Computed values

r²SCAN run on L12 Ni3Sn in Pm-3m finished: unit cell volume = 50.16 Å³, number of atoms in the cell = 4
r2SCAN+rVV10 run on CuPdCl4 in Pbam finished: unit cell volume = 535.7 Å³, number of atoms in the cell = 24
r²SCAN run on Ca2MnIr3Ga4 in P-4m2 finished: unit cell volume = 181.9 Å³, number of atoms in the cell = 10
r²SCAN run on Hf2Mo2TiO10 in R3m finished: unit cell volume (hexagonal axes) = 454.8 Å³, number of formula units Z = 3
r²SCAN run on half-Heusler MgAgAs finished: unit cell volume (Z = 4) = 241.2 Å³
r²SCAN run on Hf2Ta3Si4 in Pnma finished: unit cell volume = 585.0 Å³, number of formula units Z = 4
PBEsol run on MgAuCd in F-43m finished: unit cell volume (Z = 4) = 262.9 Å³
r²SCAN run on Ag16Cd7TiSi8O32 in P1, No. 1 finished: unit cell volume (Z = 1) = 876.8 Å³
r²SCAN run on Rb3Na2CeF9 in P-3m1, No. 164 finished: unit cell volume = 268.1 Å³, number of atoms in the cell = 15
SevenNet-l3i5 (machine-learned potential) run on Zn3Sc2O6 in R3m finished: unit cell volume (hexagonal axes) = 415.5 Å³, number of formula units Z = 3
r2SCAN+D3(BJ) run on ZrPt2Se5Te in Cm, No. 8 finished: unit cell volume = 435.0 Å³, number of formula units Z = 2
MACE-MPA-0 (machine-learned potential) run on palladium silicide in R-3m, No. 166 finished: unit cell volume (hexagonal axes) = 272.1 Å³, number of atoms in the cell = 18, volume per atom = 15.12 Å³
PBEsol run on ScTiGa2 in Pmm2, No. 25 finished: unit cell volume = 70.98 Å³, number of atoms in the cell = 4, volume per atom = 17.74 Å³
r²SCAN run on CsCl-type TiOs finished: unit cell volume (Z = 1) = 29.32 Å³, volume per atom = 14.66 Å³
r²SCAN run on Pb2Gd2O7 in Fd-3m, No. 227 finished: unit cell volume (Z = 8) = 1242 Å³
PBEsol run on AgEuHfWO6 in F-43m, No. 216 finished: unit cell volume = 510.0 Å³, number of formula units Z = 4
r2SCAN+rVV10 run on Ba2Sn2S5 in C2/m, No. 12 finished: unit cell volume (Z = 2) = 507.2 Å³, volume per atom = 28.18 Å³
HSE06 run on CaCd2Sb2 in P-3m1, No. 164 finished: unit cell volume (Z = 1) = 145.2 Å³, volume per atom = 29.05 Å³
PBEsol run on Mg2AsI in P3m1, No. 156 finished: unit cell volume = 105.5 Å³, number of atoms in the cell = 4
r²SCAN run on α-potassium hydrogen fluoride in I4/mcm, No. 140 finished: unit cell volume = 210.9 Å³, number of atoms in the cell = 16
r²SCAN run on CaTi2N3 in P-3m1, No. 164 finished: unit cell volume = 64.50 Å³, number of atoms in the cell = 6, volume per atom = 10.75 Å³
PBEsol run on K2Cd2SSe2 in C2/m, No. 12 finished: unit cell volume (14 atoms) = 406.1 Å³
r2SCAN+U run on K2Mn3F8 in Cmmm, No. 65 finished: unit cell volume = 379.9 Å³, number of formula units Z = 2, volume per atom = 14.61 Å³
MACE-MPA-0 (machine-learned potential) run on CoPdNi2Ge4 in Pm, No. 6 finished: unit cell volume (8 atoms) = 114.3 Å³